Simulation summary

crystal; space group; case; theory; remark; result
C16H14CoN4O2S2; P-1, No. 2; -; r2SCAN+rVV10; -; "Pugh's ratio B/G 2.49; longitudinal speed of sound 3.61 km/s; transverse wave speed cT 1.85 km/s; average acoustic velocity 2.07 km/s; θD 280 K; minimum lattice contribution to the thermal conductivity 0.84 W/m·K"
PrIr4B4; P42/n; -; r²SCAN; -; "Pr 5d partial density of states at the Fermi level per eV per Pr atom 0.30; Ir 5d partial density of states at the Fermi level per eV per Ir atom 0.36; B 2p partial density of states at the Fermi level per eV per B atom 0.096"
Nb2Co2GaBi; I-42d; holes; HSE06 with spin–orbit coupling; -; "Seebeck coefficient at 600 K and a carrier concentration of 1e+18 cm⁻³ 699 μV/K; Seebeck coefficient at 600 K and a carrier concentration of 1e+19 cm⁻³ 503 μV/K; Seebeck coefficient at 600 K and a carrier concentration of 1e+20 cm⁻³ 318 μV/K; Seebeck coefficient at 600 K and a carrier concentration of 1e+21 cm⁻³ 175 μV/K"
Al2NP; Pmn2_1, No. 31; (001) biaxial strain, ε = -1.5%; GGA-PBEsol; -; volume 14 Å³/atom
non-crystalline Sc40O60; -; O interstitial (O_i), averaged over sites; HSE; "this method failed its lab check; a learned potential made the glass"; "charge-state transition level (2−/0) referenced to the VBM 1.90 eV; charge-state transition level (2−/0) under the CBM 3.59 eV"
SrCdPF; P4/nmm, No. 129; -; r²SCAN; -; "mean Sr Bader volume 17.9 Å3; mean Cd Bader volume 18.9 Å3; mean P Bader volume 29.7 Å3; mean F Bader volume 14.5 Å3"
Na2(HPO3F)2·5H2O; C2/c, No. 15; -; r2SCAN+rVV10; -; formation energy -1.7 eV atom⁻¹
Ag3InF6; P2_1/c, No. 14; -; an optimally tuned hybrid with spin-orbit coupling; -; calculated Eg 5.1 eV